Computed values

BiAl(BO3)2 (C2, No. 5)
functional: r²SCAN
largest Pockels coefficient: 5.64 pm/V
largest n3r: 30.2 pm/V
largest n3r over the permittivity along the field: 4.43 pm/V

CdS (P63mc)
functional: r2SCAN and r2SCAN+rVV10
largest Pockels coefficient: 3.28 pm/V
largest n3r: 41.8 pm/V
largest n3r over the permittivity along the field: 4.66 pm/V

zirconium(IV) selenide (P63mc, No. 186)
functional: r2SCAN and r2SCAN+rVV10
largest Pockels coefficient: 3.75 pm/V
largest n3r: 57.2 pm/V
largest n3r over the permittivity along the field: 8.19 pm/V

AgZnAsS3 (Cc, No. 9)
functional: r²SCAN
largest Pockels coefficient: 6.39 pm/V
largest n3r: 125 pm/V
largest n3r over the permittivity along the field: 11.1 pm/V

IrAsTe (P213, No. 198)
functional: r²SCAN
largest Pockels coefficient: 0.52 pm/V
largest n3r: 36.4 pm/V
largest n3r over the permittivity along the field: 1.68 pm/V
refractive index: 4.13

Ga3O3(AsO4) (R3m)
functional: r²SCAN
largest Pockels coefficient: 2.20 pm/V
largest n3r: 14.2 pm/V
largest n3r over the permittivity along the field: 1.54 pm/V

barium silver tin sulfide (BaAg2SnS4) (I222, No. 23)
functional: r²SCAN
largest Pockels coefficient: 5.21 pm/V
largest n3r: 71.3 pm/V
largest n3r over the permittivity along the field: 6.23 pm/V

zinc nitride fluoride (Pna21, No. 33)
functional: r²SCAN
largest Pockels coefficient: 1.56 pm/V
largest n3r: 9.93 pm/V
largest n3r over the permittivity along the field: 1.14 pm/V

melilite-type Ba2ZnGe2OS6
functional: r²SCAN
largest Pockels coefficient: 0.89 pm/V
largest n3r: 8.19 pm/V
largest n3r over the permittivity along the field: 0.96 pm/V

8H-zinc(II) sulfide
functional: r²SCAN
largest Pockels coefficient: 2.07 pm/V
largest n3r: 26.3 pm/V
largest n3r over the permittivity along the field: 3.06 pm/V

strontium magnesium bismuth antimonide (Sr2MgBiSb) (Cmc21, No. 36)
functional: r2SCAN and r2SCAN+rVV10
largest Pockels coefficient: 1.38 pm/V
largest n3r: 35.9 pm/V
largest n3r over the permittivity along the field: 2.39 pm/V

4H-SnSe2 (P63mc)
functional: r2SCAN and r2SCAN+rVV10
largest Pockels coefficient: 3.14 pm/V
largest n3r: 83.3 pm/V
largest n3r over the permittivity along the field: 7.91 pm/V